Computed values

When Sr2CdZnO4 (space group P2_1/m, no. 11) is calculated with DFT-HSE06, the magnetic moment is 0.0 μB/atom.